First-principles data

When Cu₅Zn₂Ga₂ [C2/m, monoclinic] is calculated with r2SCAN, the states at the Fermi level is 0.26 per eV per atom.